Calculated properties

trigonal CaMg₂Sb₂ [P3̄m1, no. 164], at 300 kelvin by r2SCAN+rVV10 -> 3rd-order/2nd-order force ratio in percent for thermal displacements with classical statistics 20, percentage contribution of four-phonon processes to the scattering of heat-carrying phonons 7, percentage of κ_lat carried by phonon coherences 1
raspite-type lead tungsten oxide, at 300 kelvin by r²SCAN -> 3rd-order/2nd-order force ratio in percent for thermal displacements with classical statistics 14, percentage contribution of four-phonon processes to the scattering of heat-carrying phonons 13, percentage of κ_lat carried by phonon coherences 22
monoclinic Ca₂ScTaO₆ [P2₁/m, no. 11], at 600 kelvin by r²SCAN -> 3rd-order/2nd-order force ratio in percent for thermal displacements with classical statistics 21, percentage contribution of four-phonon processes to the scattering of heat-carrying phonons 16, percentage of κ_lat carried by phonon coherences 35
NiCu3 [Pm-3m], at 600 K by r²SCAN -> 3rd-order/2nd-order force ratio in percent for thermal displacements with classical statistics 25, percentage contribution of four-phonon processes to the scattering of heat-carrying phonons 23, percentage of κ_lat carried by phonon coherences 5
triclinic Nb₂S₉ [P1̄, no. 2], at 300 kelvin by r2SCAN+rVV10 -> 3rd-order/2nd-order force ratio in percent for thermal displacements with classical statistics 16, percentage contribution of four-phonon processes to the scattering of heat-carrying phonons 16, percentage of κ_lat carried by phonon coherences 6
trigonal GaSnAsO₆ [P3̄1c, no. 163], at 600 kelvin by r²SCAN -> 3rd-order/2nd-order force ratio in percent for thermal displacements with classical statistics 17, percentage contribution of four-phonon processes to the scattering of heat-carrying phonons 4, percentage of κ_lat carried by phonon coherences 7
rhombohedral CrHf₃Se₈ [R3̄m, no. 166], at 300 kelvin by r2SCAN+rVV10 -> 3rd-order/2nd-order force ratio in percent for thermal displacements with classical statistics 19, percentage contribution of four-phonon processes to the scattering of heat-carrying phonons 6, percentage of κ_lat carried by phonon coherences 2
tetragonal Nb₂NiRuSn₂ [I4̄2d, no. 122], at 300 kelvin by r²SCAN -> 3rd-order/2nd-order force ratio in percent for thermal displacements with classical statistics 12, percentage contribution of four-phonon processes to the scattering of heat-carrying phonons 3, percentage of κ_lat carried by phonon coherences 3